Simulation summary

PbCdTe2 in R-3m, rhombohedral
functional: SevenNet-0 (machine-learned potential)
unit cell volume (hexagonal axes): 382.8 Å³
number of atoms in the cell: 12

YLuTa2O8 in C2, monoclinic
functional: MACE-MPA-0 (machine-learned potential)
unit-cell volume: 295.8 Å³
number of formula units Z: 2

Ga4P3Bi in P-43m
functional: PBEsol+D3
volume of the conventional unit cell: 180.9 Å³
number of atoms in the cell: 8

BiAl(BO3)2 in R-3, rhombohedral
functional: r2SCANh
unit cell volume (hexagonal axes, 30 atoms): 303.3 Å³
volume per atom: 10.11 Å³

Ti3Ni2Au3 in P-62m, hexagonal
functional: MACE-MPA-0 (machine-learned potential)
unit cell volume (8 atoms): 124.4 Å³
volume per atom: 15.55 Å³

klockmannite CuSe in P63/mmc
functional: BLYP
cell volume V: 264.6 Å³
number of formula units Z: 6

Pb2AlNbO6 in P4/mmm
functional: AM05
conventional cell volume: 121.5 Å³
number of atoms in the cell: 10
volume per atom: 12.15 Å³

Sr2IrRhN2 in Pmmm, orthorhombic
functional: PBEsol
volume of the unit cell: 108.3 Å³
number of formula units Z: 1

RbK5Cl6 in C2/m, monoclinic
functional: PBEsol
unit cell volume: 750.0 Å³
number of atoms in the cell: 24
volume per atom: 31.25 Å³

zircon ThGeO4
functional: PBEsol
cell volume (24 atoms): 342.1 Å³

CsRbLiInH6 in P3m1
functional: r²SCAN
unit cell volume: 171.3 Å³
number of formula units Z: 1

MoSi2-type FeAl2
functional: LDA
unit cell volume (6 atoms): 71.92 Å³
volume per atom: 11.99 Å³

quartz-type BAsO4 in P3121, trigonal
functional: r²SCAN
cell volume V (Z = 3): 186.3 Å³
volume per atom: 10.35 Å³

Mo5W in P4/mmm
functional: EAM (force field)
volume of the conventional unit cell: 94.29 Å³
number of atoms in the cell: 6
volume per atom: 15.71 Å³

KNaRuO4 in Pna21, orthorhombic
functional: r²SCAN
unit cell volume (28 atoms): 398.2 Å³
volume per atom: 14.22 Å³

W5Cu in C2/m, monoclinic
functional: PBEsol
unit cell volume (12 atoms): 183.5 Å³

In2PBi in R3m
functional: PET-OMAD-S (machine-learned potential)
conventional cell volume (hexagonal axes): 373.9 Å³
number of formula units Z: 3

ZrTa2C3 in C2/m, monoclinic
functional: PBEsol
cell volume: 274.8 Å³
number of formula units Z: 4

V5WN6 in P-62m, hexagonal
functional: LDA
volume of the conventional unit cell: 101.5 Å³
number of atoms in the cell: 12

YC in R-3m
functional: HSE03
unit cell volume (hexagonal axes, 12 atoms): 196.6 Å³
volume per atom: 16.38 Å³

ScInAl2N4 in P-4m2, tetragonal
functional: SevenNet-0 (machine-learned potential)
unit-cell volume (8 atoms): 103.2 Å³
volume per atom: 12.90 Å³

ScBa2NbO6 in P4/mmm, tetragonal
functional: r²SCAN
volume of the conventional unit cell: 140.7 Å³
number of atoms in the cell: 10

LuCuO2 in R-3m, rhombohedral
functional: PBEsol
unit-cell volume (hexagonal axes): 171.6 Å³
number of formula units Z: 3

InMoO3 in P21/m, monoclinic
functional: r2SCAN+U+rVV10
cell volume V: 142.8 Å³
number of formula units Z: 2
volume per atom: 14.28 Å³

ZrSi3C4 in P3m1
functional: GFN1-xTB (tight binding)
unit cell volume: 101.3 Å³
number of formula units Z: 1
volume per atom: 12.66 Å³

Pb2SiGe3 in P3m1, trigonal
functional: PBEsol
unit cell volume (12 atoms): 326.7 Å³
volume per atom: 27.23 Å³

NbPdPt in I4mm
functional: SCAN+rVV10
unit-cell volume: 94.25 Å³
number of atoms in the cell: 6

Ca2GaGe in Amm2
functional: r²SCAN
volume of the conventional unit cell (Z = 2): 202.8 Å³

ZrTiTe4 in P2/m, monoclinic
functional: rev-vdW-DF2
cell volume V: 168.8 Å³
number of formula units Z: 1
volume per atom: 28.13 Å³

pyrochlore Lu2Ge2O7 in Fd-3m, cubic
functional: HSE06
unit cell volume (Z = 8): 946.0 Å³

Y2ZrAs3 in I4/mmm
functional: N12
cell volume V: 259.8 Å³
number of atoms in the cell: 12

BaMo3O10 in P21/c, monoclinic
functional: HSE06
unit cell volume: 795.8 Å³
number of atoms in the cell: 56